First-principles data

Crystal	Symmetry	Functional	Linear dichroism of the N K edge [Mb]	Depth of the N K edge's first peak under the conduction band by the Bethe-Salpeter equation [eV]
rhombohedral (NF3)(CF4)	R3m, #160	BSE on r2SCAN	14.86	9.7